First-principles data

orthorhombic CuF24Ni8 in Pmmm was studied in r2SCAN, where its unit-cell volume (Z = 1) equals 377.5 Å³.
Within PBE+U, orthorhombic Co2O7Ti2 in Fdd2 is found to have a unit-cell volume of 1153 Å³ and a number of formula units Z of 8.
tetragonal CeO4Si in I4_1/amd was studied in r2SCAN, where its unit-cell volume equals 305.0 Å³ and its number of formula units Z equals 4.
Within PET-OMAD-S (machine-learned potential), trigonal AgF3Li2 in P-3m1 is found to have a unit-cell volume (Z = 1) of 59.29 Å³ and a volume per atom of 9.881 Å³.
Within PET-OMat-S (machine-learned potential), tetragonal Ir4Pd in I4/m is found to have a unit-cell volume of 146.2 Å³, a number of formula units Z of 2 and a volume per atom of 14.62 Å³.
Within PBEsol, monoclinic AuPd5 in C2/m is found to have a unit-cell volume of 179.3 Å³ and a number of atoms in the cell of 12.
orthorhombic C2GdMo in Pnma was studied in r2SCAN, where its unit-cell volume equals 212.3 Å³ and its number of formula units Z equals 4.
tetragonal Ba2NbO4 in I4/mmm was studied in r2SCAN, where its unit-cell volume equals 225.3 Å³ and its number of formula units Z equals 2.
Sn3PbTe4 in Pm-3m was studied in r2SCAN+rVV10, where its unit-cell volume (8 atoms) equals 258.9 Å³.
hexagonal Br3CoH4N in P6_3 was studied in PBEsol, where its unit-cell volume equals 281.9 Å³ and its number of atoms in the cell equals 18.
Within PBEsol, rhombohedral In7N3Sb4 in R3 is found to have a unit-cell volume (hexagonal axes) of 1018 Å³ and a number of atoms in the cell of 42.
AlSiP in P3m1 was studied in PET-OMat-S (machine-learned potential), where its unit-cell volume equals 124.9 Å³, its number of formula units Z equals 2 and its volume per atom equals 20.82 Å³.
Within PBE+D3(BJ), monoclinic InSe is found to have a unit-cell volume of 207.3 Å³ and a number of atoms in the cell of 8.
Within PBE, B2 CoFe is found to have a unit-cell volume of 22.99 Å³ and a number of formula units Z of 1.
Within r2SCAN, monoclinic CsSe2V in C2/c is found to have a unit-cell volume (Z = 16) of 2107 Å³ and a volume per atom of 32.92 Å³.
Within r2SCAN+rVV10, zero-dimensional perovskite Br6Cs4Pb in R-3c is found to have a unit-cell volume (hexagonal axes, 66 atoms) of 2761 Å³.
Within r2SCAN+rVV10, CsTl2NpBr8 in P2/m is found to have a unit-cell volume of 438.8 Å³ and a number of atoms in the cell of 12.
monoclinic Hf2S3Te in Pm was studied in rVV10, where its unit-cell volume equals 152.4 Å³ and its number of formula units Z equals 1.
Within PET-OMat-S (machine-learned potential), cubic Cr2MnO4 in Fd-3m is found to have a unit-cell volume (56 atoms) of 637.6 Å³.
Within r2SCAN+rVV10, BaPb2I6 in R-3m is found to have a unit-cell volume (hexagonal axes) of 1220 Å³ and a number of atoms in the cell of 27.
Sr2PbSnO6 in Fm-3m was studied in PBEsol, where its unit-cell volume (40 atoms) equals 568.0 Å³ and its volume per atom equals 14.20 Å³.
Within PBE, orthorhombic Ag4AlO6V in F222 is found to have a unit-cell volume (96 atoms) of 1195 Å³.
TaCu in R-3m was studied in PET-OMat-S (machine-learned potential), where its unit-cell volume (hexagonal axes) equals 93.57 Å³ and its number of atoms in the cell equals 6.
Within PET-OMAD-S (machine-learned potential), orthorhombic Ge6Hf2Ta in C222 is found to have a unit-cell volume of 301.4 Å³, a number of formula units Z of 2 and a volume per atom of 16.75 Å³.
tetragonal MoW3 in P4/nmm was studied in SevenNet-l3i5 (machine-learned potential), where its unit-cell volume (8 atoms) equals 128.8 Å³.
orthorhombic AlIn4P2Sb3 in Imm2 was studied in PET-OMat-S (machine-learned potential), where its unit-cell volume equals 616.7 Å³ and its number of formula units Z equals 2.
ScGaN2 in Pmc21 was studied in r2SCAN+rVV10, where its unit-cell volume equals 101.5 Å³, its number of formula units Z equals 2 and its volume per atom equals 12.69 Å³.
Within r2SCAN+rVV10, orthorhombic Bi2Se3 in Pmmn is found to have a unit-cell volume of 902.1 Å³ and a number of formula units Z of 6.
ScPt in Cmcm was studied in rev-vdW-DF2, where its unit-cell volume equals 148.1 Å³ and its number of atoms in the cell equals 8.
orthorhombic LiMn2O6Te in Pnn2 was studied in r2SCAN, where its unit-cell volume (20 atoms) equals 220.4 Å³.
Within PBE, orthorhombic GeO3Ti in Amm2 is found to have a unit-cell volume (Z = 2) of 126.5 Å³ and a volume per atom of 12.65 Å³.
fcc Fe in Fm-3m was studied in r2SCAN, where its unit-cell volume equals 48.52 Å³, its number of atoms in the cell equals 4 and its volume per atom equals 12.13 Å³.